{"compound": "ZrP2O6F2", "space_group": "P-3m1", "method": "vdW-DF-cx", "remark": "without LO-TO splitting", "ω_max(Γ) [cm⁻¹]": 1097}
{"compound": "CdZrZn2", "space_group": "P4/mmm, no. 123", "method": "HSE", "remark": "without LO-TO splitting", "ω_max(Γ) [cm⁻¹]": 185}
{"compound": "LiNbO3-type FeScO3", "method": "r²SCAN+U", "remark": "without LO-TO splitting", "ω_max(Γ) [cm⁻¹]": 649}
{"compound": "Tl2TeI2Cl4", "space_group": "I4/m, no. 87", "method": "r²SCAN+rVV10", "remark": "without LO-TO splitting", "ω_max(Γ) [cm⁻¹]": 267}
{"compound": "Cu4Bi", "space_group": "I4/m", "method": "r²SCAN", "remark": "without LO-TO splitting", "ω_max(Γ) [cm⁻¹]": 185}
{"compound": "L21 Cu2ZrIn", "method": "r²SCAN", "remark": "without LO-TO splitting", "ω_max(Γ) [cm⁻¹]": 192}
{"compound": "Al2GeSe", "space_group": "I-42d, no. 122", "method": "GGA-PBEsol", "remark": "without LO-TO splitting", "ω_max(Γ) [cm⁻¹]": 386}
{"compound": "PSeCl", "space_group": "P2_1/m, no. 11", "method": "DFT-LDA", "remark": "without LO-TO splitting", "ω_max(Γ) [cm⁻¹]": 391}
{"compound": "Mn2OsC6As6", "space_group": "P-31m, no. 162", "method": "SevenNet-l3i5 (machine-learned potential)", "remark": "without LO-TO splitting", "ω_max(Γ) [cm⁻¹]": 1020}
{"compound": "Ba7Al13", "space_group": "P-3m1, no. 164", "method": "r²SCAN", "remark": "has imaginary modes; without LO-TO splitting", "ω_max(Γ) [cm⁻¹]": 311}
{"compound": "Cd4Zn3S6Se", "space_group": "R3m", "system": "+1% biaxial strain in the (0001) plane, other dimensions held", "method": "r²SCAN", "remark": "without LO-TO splitting", "ω_max(Γ) [cm⁻¹]": 327}
{"compound": "BaPt2In", "space_group": "R-3m, no. 166", "method": "HSE", "remark": "without LO-TO splitting", "ω_max(Γ) [cm⁻¹]": 181}